- Cd2Cs (Imma): DFT-LDA conventional cell volume (12 atoms) 395.7 Å³